According to r2SCAN+rVV10, F2O4Pb2Se in C2/c has a unit cell volume (Z = 4) of 535.3 Å³.
At the optB88-vdW level, CrN3TiW in P3m1 shows a unit cell volume of 56.88 Å³, a number of atoms in the cell of 6 and a volume per atom of 9.481 Å³.
According to PET-OMAD-S+D3(BJ) (machine-learned potential), Hg2Zn2S3Se in Pm has a unit cell volume of 177.1 Å³, a number of formula units Z of 1 and a volume per atom of 22.13 Å³.
According to r2SCAN, Ge2V in I4/mmm has a cell volume (Z = 2) of 86.81 Å³.